r2SCAN predicts that Mg$_3$Sn$_3$Se$_5$Te (P3m1) has a unit cell volume of 391.9 Å³ and a number of formula units Z of 1. r2SCAN gives triclinic As2OSeS (P1) (remark: doubtful: the cells may differ in a second way, such as a distortion that only some of them made, so their differences needn't come from the stated change) a unit cell volume (10 atoms) of 230.4 Å³ and a volume per atom of 23.04 Å³. r2SCAN+rVV10 predicts that thorium(IV) selenide (Pnma) has a conventional cell volume (12 atoms) of 305.4 Å³. PET-MAD-S 1.6 (machine-learned potential) gives Ta$_4$Zr$_2$TiHfGe$_4$ (P4mm) a volume of the conventional unit cell of 218.3 Å³ and a number of formula units Z of 1. optB88-vdW predicts that Ba2TiO4 (I4/mmm) has a unit-cell volume of 220.5 Å³ and a number of formula units Z of 2. r2SCAN gives LiBa2PtO6 (Fm-3m) a volume of the conventional unit cell of 534.0 Å³, a number of atoms in the cell of 40 and a volume per atom of 13.35 Å³. SevenNet-0 (machine-learned potential) gives In$_2$PdCuAg$_4$ (Pmm2) a volume of the unit cell (8 atoms) of 141.8 Å³. MACE-MPA-0 (machine-learned potential) gives K$_3$CO$_3$F (R-3c) a unit-cell volume (hexagonal axes, 48 atoms) of 821.9 Å³ and a volume per atom of 17.12 Å³.